Calculated properties

1. TiLaSbO6 [P312]: r2SCAN meta-GGA net magnetization 0.00 Bohr magnetons per atom
2. NaPuCO5 [P63/mmc], +3.6% biaxial strain in the (11-20) plane: HSE06 hybrid DFT net magnetization 0.38 Bohr magnetons per atom
3. AlRe3O12 [Ia-3]: r2SCANh net magnetization 0.00 Bohr magnetons per atom
4. CrMn2Fe5 [I4/mmm]: r2SCAN meta-GGA net magnetization 2.02 Bohr magnetons per atom
5. Nb3CrSe8 [P-3m1]: r2SCAN+rVV10 (remark: the magnetic order is undecided) net magnetization 0.00 Bohr magnetons per atom
6. Mo8IrSc7O32 [P2]: r2SCAN+U net magnetization 0.00 Bohr magnetons per atom
7. Sc2TiO5 [Cmc21]: r2SCAN+rVV10 net magnetization 0.00 Bohr magnetons per atom
8. Ti2VSe6 [C2/m]: rVV10 net magnetization 0.13 Bohr magnetons per atom
9. Pt4Co2Ni2Fe [Cm]: BEEF-vdW net magnetization 1.03 Bohr magnetons per atom
10. RuO2H [P21]: r2SCAN meta-GGA net magnetization 0.00 Bohr magnetons per atom
11. Y2SrS4 [Pnma]: r2SCAN meta-GGA net magnetization 0.00 Bohr magnetons per atom
12. PdLi2NaF8 [P2/m]: r2SCAN meta-GGA net magnetization 0.08 Bohr magnetons per atom